{"formula": "Mg3Au3Zn2", "sg": "Immm", "xc": "DFT-r2SCAN", "formation energy [eV per atom]": -0.42}
{"formula": "Sr2Ba2Mg2P2BiSb", "sg": "Cm", "xc": "DFT-PBEsol", "formation energy [eV per atom]": -0.94}
{"formula": "Al4AsSb3", "sg": "R3m", "xc": "DFT-r2SCAN", "lowest optical phonon at the zone centre (negative if imaginary) [cm⁻¹]": 46.33}
{"formula": "non-crystalline BN (density 2.735 g/cm³)", "xc": "r²SCAN+rVV10", "remark": "a learned potential made the glass; this method failed its lab check; its conductivities tend to be low", "Allen-Feldman thermal conductivity (100 K) [W/(m K)]": 0.455, "Allen-Feldman thermal conductivity (150 K) [W/(m K)]": 0.843, "Allen-Feldman thermal conductivity (200 K) [W/(m K)]": 1.24, "Allen-Feldman thermal conductivity (250 K) [W/(m K)]": 1.61, "Allen-Feldman thermal conductivity (400 K) [W/(m K)]": 2.42, "Allen-Feldman thermal conductivity (500 K) [W/(m K)]": 2.75}
{"formula": "crystalline CrMo–amorphous ZrO2 interface, interfacial oxygen 2 nm⁻²", "xc": "DFT-r2SCAN", "remark": "a learned potential made the glass; this method failed its lab check", "effective work function [eV]": 4.001}
{"formula": "WTi4Sc3N8", "sg": "Cm", "xc": "DFT-r2SCAN", "density [g/cm³]": 6.36, "cohesive energy [eV/atom]": 6.64, "states at Fermi level [per eV per atom]": 0.29}
{"formula": "orthorhombic HfCaO3", "sg": "Pnma", "xc": "DFT-HSE06", "theoretical least direct gap [eV]": 6.15, "theoretical band gap with spin-orbit coupling [eV]": 6.09, "density [g/cm³]": 6.96, "energy above competing phases [meV/atom]": -34}
{"formula": "SnRh4Y2Mg2Si3", "sg": "P-1", "case": "P-1 atomic arrangement with 42% mixed pairs", "xc": "HISS", "remark": "doubtful: it includes the strain energy of another functional's geometry", "energy relative to the Cm order [meV/atom]": -5.920}
{"formula": "NbSbO4", "sg": "Pna21", "case": "holes", "xc": "r²SCAN + SOC", "Seebeck coefficient at 600 K (doping 1e+18 per cm³) [μV/K]": 745, "Seebeck coefficient at 600 K (doping 1e+19 per cm³) [μV/K]": 547, "Seebeck coefficient at 600 K (doping 1e+20 per cm³) [μV/K]": 348, "Seebeck coefficient at 600 K (doping 1e+21 per cm³) [μV/K]": 149}
{"formula": "FeV5", "sg": "Cmmm", "xc": "DFT-r2SCAN", "interband ε2 (3 eV)": 21, "interband ε2 (5 eV)": 9.8}
{"formula": "ScHfNi10", "sg": "Pmmm", "xc": "DFT-r2SCAN", "formation energy [eV per atom]": -0.26}
{"formula": "P63/mmc Hf(0001) on P63/mmc WS2(0001)", "xc": "r²SCAN+rVV10", "remark": "this method failed a lab check: work of separation", "work of separation [J/m²]": 2.22}
{"formula": "Cu5Rh", "sg": "C2/m", "xc": "DFT-r2SCAN", "unscreened plasma energy of free electrons [eV]": 4.83, "least unscreened plasma energy over polarisations [eV]": 4.48, "plasmonic quality −ε1/ε2 at 633 nm": 0.47, "sunlight absorbed by an opaque piece [%]": 34, "daylight through a 10 nm film [%]": 22, "width of hyperbolic range [eV]": 0.00}
{"formula": "Pb3CdCa5", "sg": "P6_3/mcm", "xc": "DFT-r2SCAN", "permittivity at 633 nm (ε1)": 1.5, "permittivity at 633 nm (ε2)": 16}
{"formula": "Ag2SO4", "sg": "I-42m", "case": "holes", "xc": "HSE06 + SOC", "highest power factor over relaxation time (300 K) [×10¹⁰ W/(m K² s)]": 4.5, "highest power factor over relaxation time (600 K) [×10¹⁰ W/(m K² s)]": 12, "highest power factor over relaxation time (900 K) [×10¹⁰ W/(m K² s)]": 21}
{"formula": "RhUSi", "sg": "Pnma", "xc": "DFT-r2SCAN", "formation energy [eV per atom]": -0.80}
{"formula": "non-crystalline Al2O3", "case": "Si_O, mean of the individual site values", "xc": "DFT-r2SCAN", "remark": "the same calculation in HSE06 failed its lab check; a learned potential made the glass", "transition level above valence band (+2/+1) [eV]": 2.85, "transition level above valence band (+1/0) [eV]": 2.75, "transition level above valence band (0/-1) [eV]": 4.16, "transition level above valence band (-1/-2) [eV]": 3.67, "transition level above valence band (+2/0) [eV]": 2.80, "transition level above valence band (0/-2) [eV]": 3.92}
{"formula": "CuB4O7", "sg": "Cmcm", "xc": "DFT-r2SCAN", "distance to the next valence band of its spin [eV]": 0.04}
{"formula": "V2Ni2Pd", "sg": "P4/mbm", "xc": "DFT-r2SCAN", "states at the Fermi level per eV per atom of its element (V 3d)": 0.66, "states at the Fermi level per eV per atom of its element (Ni 3d)": 0.27, "states at the Fermi level per eV per atom of its element (Pd 4d)": 0.22}
{"formula": "Ba2NCl", "sg": "R-3m", "xc": "r²SCAN+rVV10", "field gradient Vzz (Ba) [×10²¹ V/m²]": -0.43, "field gradient's asymmetry (Ba)": 0.00, "quadrupole coupling size (Ba) [MHz]": 2.44, "highest NQR line (Ba) [MHz]": 1.22, "field gradient Vzz (N) [×10²¹ V/m²]": 0.89, "field gradient's asymmetry (N)": 0.00}
{"formula": "GaRhHf", "sg": "P-62m", "case": "(11-21) facet, Rh termination above Ga and, on the other side, 2 Rh termination above 2 Hf", "xc": "DFT-r2SCAN", "mean surface energy [J/m²]": 1.73, "mean tensile surface stress averaged over directions [N/m]": 2.2}
{"formula": "LaPt2Ga3", "sg": "Cmcm", "xc": "DFT-r2SCAN", "mean Bader charge (La) [e]": 1.52, "mean Bader charge (Pt) [e]": -1.15, "mean Bader charge (Ga) [e]": 0.26}
{"formula": "Zn4TeSe2S", "sg": "I-42m", "case": "T = 300 K", "xc": "DFT-r2SCAN", "cubic forces at classical thermal displacements percent of harmonic": 21, "four phonon percent of heat carrying phonons scattering": 14, "tunnelling percent of conductivity": 1}
{"formula": "monoclinic Bi5O7I", "xc": "r²SCAN+rVV10", "electron mass within layers [m_e]": 1.1, "electron density of states mass [m_e]": 1.2, "effective density of conduction states at 300 K [per cm³]": 3.5e+19, "distance to the next conduction band [eV]": 0.19, "hole mass [m_e]": 1.7, "hole mass within layers [m_e]": 1.2}